Simulation summary

At the PBEsol level, SrCaMg2Ag4 (Pmm2) shows a cell volume (8 atoms) of 187.8 Å³ and a volume per atom of 23.48 Å³.

According to r2SCAN, CsBiO3 (R-3) has a cell volume (hexagonal axes, Z = 6) of 607.2 Å³ and a volume per atom of 20.24 Å³.

According to r2SCAN, AlTa5C6 (P-3m1) has a cell volume of 131.1 Å³ and a number of atoms in the cell of 12.

At the PBE+D3(BJ) level, Sn2NbSe3Te3 (P3m1) shows a cell volume (9 atoms) of 233.4 Å³.

At the optPBE-vdW level, PbZnSe2 (I-42d) shows a cell volume of 455.5 Å³, a number of atoms in the cell of 16 and a volume per atom of 28.47 Å³.

According to PBEsol, Hf2FeIr (Fm-3m) has a cell volume of 258.1 Å³ and a number of formula units Z of 4.

According to PBE+D3(BJ), Mo2WS6 (Cm) has a cell volume (Z = 2) of 310.3 Å³.

At the PBE level, LaNi2B2 (I4/mmm) shows a cell volume (10 atoms) of 135.6 Å³.

At the SevenNet-l3i5 (machine-learned potential) level, L12 NbRh3 shows a cell volume of 59.70 Å³ and a number of atoms in the cell of 4.

At the r2SCAN level, MnCoAs2 (P-6m2) shows a cell volume (Z = 2) of 124.4 Å³.

According to PBEsol, In3Cu2Co2Sb3 (P3m1) has a cell volume (10 atoms) of 189.3 Å³ and a volume per atom of 18.93 Å³.

According to PBE, AgSn (Pmmn) has a cell volume (Z = 2) of 90.11 Å³.

At the r²SCAN+rVV10 level, Ir3BSb (P-1) shows a cell volume (Z = 16) of 1242 Å³.

At the PBE level, CsCoCl3 (P63/mmc) shows a cell volume of 282.2 Å³ and a number of formula units Z of 2.

According to PET-OMAD-S (machine-learned potential), Ca5PdCd4 (P4/mmm) has a cell volume (Z = 1) of 254.2 Å³ and a volume per atom of 25.42 Å³.

According to MACE-MPA-0 (machine-learned potential), VCo3 (Pm-3m) has a cell volume of 43.99 Å³, a number of formula units Z of 1 and a volume per atom of 11.00 Å³.

At the r2SCAN level, CaAgSb (P63mc) shows a cell volume (6 atoms) of 150.3 Å³.

At the HSE06 level, C40 VSi2 (P6222) shows a cell volume of 111.3 Å³ and a number of atoms in the cell of 9.

According to PET-OMat-S (machine-learned potential), Fe4PtPd2Ni3 (P4mm) has a cell volume (10 atoms) of 127.2 Å³.

At the r2SCAN level, Ga6Ge2SiS3 (P3m1) shows a cell volume of 267.6 Å³ and a number of atoms in the cell of 12.

At the HSE06 level, Ba4Bi2Te (I4/mmm) shows a cell volume (14 atoms) of 731.1 Å³.

According to PET-OMat-S (machine-learned potential), thortveitite-type Cd2V2O7 has a cell volume of 327.5 Å³ and a number of formula units Z of 2.

At the SevenNet-l3i5 (machine-learned potential) level, Sc2TaNbO8 (P2) shows a cell volume of 144.5 Å³ and a number of formula units Z of 1.

At the r2SCAN level, Li12RaHg (Fm-3c) shows a cell volume (Z = 8) of 2761 Å³.